Calculated properties

| formula | symmetry | system | functional | remark | result | experiment |
|---|---|---|---|---|---|---|
| Au2InSn2Sb | P-4m2 | - | vdW-DF-cx | - | DOS near EF (about ±0.2 eV) 0.433 states/eV per atom | - |
| AgIrS₂ (silver iridium sulfide) | R3m | - | HISS | - | calculated bandgap 1.97 eV | - |
| Pb(001) on SnO2(100) (rutile structure) | - | - | r2SCAN+rVV10 with HSE06 band edges | - | barrier height ΦBn -0.76 eV | - |
| Hg₂CdS₃ (mercury cadmium sulfide) | Cc | - | r2SCAN+SOC | The undoped crystal's own electrons and holes change the coefficient by 10 μV/K or more up to 10¹⁹ per cm³ at 600 K and up to 10¹⁹ at 900 K, and the second set's often at heavier doping and lower temperature too. Those values, of which some even have their sign reversed, hang on the gap, and on giving electrons and holes the same relaxation time. r2SCAN usually makes a gap too narrow. HSE06 gives these bands a gap of 0.94 eV | intrinsic S(300 K) along the σ_max axis -458 uV/K; intrinsic S(600 K) along the σ_max axis -206 uV/K; intrinsic S(900 K) along the σ_max axis -132 uV/K; Seebeck coefficient S of the undoped material at room temperature along the axis of second-highest conductivity -460 uV/K; Seebeck coefficient S of the undoped material at 600 K along the axis of second-highest conductivity -206 uV/K; Seebeck coefficient S of the undoped material at 900 K along the axis of second-highest conductivity -131 uV/K | - |
| skutterudite cobalt triarsenide | - | - | HSE06+D3 | - | calculated Eg^dir 0.77 eV | band gap 0.25 eV (skutterudite, approximate) |
| RbMo₃S₃ (rubidium molybdenum sulfide) | P6₃/m | - | DFT-r2SCAN | - | V/N 22.7 Å³ per atom | - |
| CeCl2F4 | P2/m | - | r2SCAN+rVV10 | - | spin polarization of the density of states at the Fermi level 83 % | - |
| NiZnSb | F-43m | - | PBEsol+SOC | - | unscreened plasma energy ħω_pl 6.6 eV; rms electron speed at EF 0.86 ×10⁶ m/s; ω_log 14 meV; λ-weighted rms phonon frequency √⟨ω²⟩ 17 meV; λ⟨ω²⟩ 89 meV²; phonon energy ħω where cumulative λ(ω) reaches λ/2 16 meV | - |
| WMo2STe4Se | Cm | - | r2SCAN+rVV10 | - | calculated bandgap 0.97 eV | - |
| ErCl2 | F-43m | (110) surface | r2SCAN+D4 | - | specific surface energy 0.46 J m⁻² | - |
| C₆H₇N₃O₃ | P2₁2₁2₁ | N vacancy, site 4a at 0.19 0.93 0.87 | r2SCAN+rVV10 with HSE06 band edges | Its formation energy is below zero at every Fermi level, so either the crystal takes up this defect in bulk, or a competing phase that would limit it isn't listed | ZPL for capture of a valence-band hole (initial charge state -1) 3.73 eV; reorganisation energy λ for hole capture by a centre of charge -1 1.37 eV; luminescence band maximum for radiative capture of a hole by the defect with charge -1 2.36 eV; emission FWHM at room temperature for hole capture in charge state -1 0.73 eV | - |
| CaY3Ti4O12 | P1 | - | r2SCAN+U shifted to the HSE06 gap | - | 589 nm refractive index for polarization 26° off the c-axis 1.32; index of refraction at 589 nm along a principal axis tilted 49° from a 1.62; refractive index at 589 nm for light polarized at 44° to b 2.38 | - |
| Sr-Ca-La-Pd compound SrCa₂LaPd | P4/mmm | - | DFT-r2SCAN | - | unscreened Drude plasma energy 2.67 eV; smallest principal Drude plasma energy ħω_p 2.40 eV; energy of the lowest plasmon mode 10.06 eV; plasmonic quality factor −ε1/ε2 at 633 nm 0.67; absorptance averaged over the solar spectrum in the opaque limit 40 %; luminous transmittance of a 10 nm thick film 42 % | - |
| Ag₃NOF₈ | P4/n | - | r2SCAN+rVV10 | - | E_f -1.12 eV atom⁻¹ | - |
| Ba₂MgMoO₆ (barium magnesium molybdenum oxide) | Fm3̄m | at 600 K | DFT-r2SCAN | - | phonon frequency below which 50% of the heat is carried for a grain size of 100 nm 82 1/cm; phonon frequency below which 90% of the heat is carried for a grain size of 100 nm 321 1/cm | - |
| HfTe (hafnium telluride) | P6̄m2 | (0001) surface, top layer half a layer of Te, then Hf | DFT-r2SCAN | - | WF 4.78 eV | - |